Calculated properties

r2SCAN gives K2LiNbO4 (P21) a volume of the conventional unit cell of 258.6 Å³ and a number of atoms in the cell of 16. rVV10 gives ZrSSe (R-3m) a volume of the conventional unit cell (hexagonal axes, Z = 6) of 447.9 Å³. r2SCAN predicts that monoclinic TiPN<sub>3</sub> (#15) has a volume of the conventional unit cell of 393.2 Å³ and a number of formula units Z of 8. r2SCAN predicts that Cu3Mn2Cl10 (C2/m) has a volume of the conventional unit cell of 618.3 Å³ and a number of atoms in the cell of 30. PBE gives orthorhombic ScNiAl (#63) a volume of the conventional unit cell of 375.4 Å³ and a number of formula units Z of 8. PET-OMat-S (machine-learned potential) gives hexagonal ScW<sub>2</sub>B<sub>6</sub> (#191) a volume of the conventional unit cell of 81.51 Å³, a number of atoms in the cell of 9 and a volume per atom of 9.057 Å³. LDA gives B2 CoFe (#221) a volume of the conventional unit cell of 21.42 Å³, a number of atoms in the cell of 2 and a volume per atom of 10.71 Å³. PBE gives rhombohedral PbMg<sub>3</sub>S<sub>4</sub> (#160) a volume of the conventional unit cell (hexagonal axes, 24 atoms) of 618.6 Å³. PBEsol predicts that orthorhombic WMoGe<sub>4</sub> (#67) has a volume of the conventional unit cell (24 atoms) of 357.2 Å³. r2SCAN+U predicts that monoclinic Y<sub>5</sub>W<sub>2</sub>O<sub>12</sub> (#12) has a volume of the conventional unit cell (Z = 2) of 503.5 Å³. HSE06 gives LaPtInGa2 (F222) a volume of the conventional unit cell (20 atoms) of 417.9 Å³. PET-OMat-S (machine-learned potential) gives CoCuAl2 (R3m) a volume of the conventional unit cell (hexagonal axes) of 160.2 Å³ and a number of formula units Z of 3. PET-OMAD-S (machine-learned potential) gives tetragonal ScYN<sub>2</sub> (#141) a volume of the conventional unit cell (Z = 4) of 204.3 Å³. r2SCAN gives cubic Cr<sub>3</sub>Mn<sub>3</sub>C (#227) a volume of the conventional unit cell (Z = 16) of 1335 Å³. HSE06 predicts that fct CoPt (remark: doubtful: the cell isn't fully relaxed) has a volume of the conventional unit cell of 28.43 Å³, a number of atoms in the cell of 2 and a volume per atom of 14.21 Å³. SG4 gives tetragonal Pt<sub>5</sub>ZnSi (#123) a volume of the conventional unit cell (Z = 1) of 104.3 Å³.